Computed values

Calculations on orthorhombic LuFeCo in Imma (transition: Curie) with PBE force theorem yield a θ_CW (magnetic force theorem) of 1095 K, an energy width of the spin-wave dispersion within the force-theorem approach of 589 meV and a spin-wave stiffness constant (magnetic force theorem) of 620 meV Å².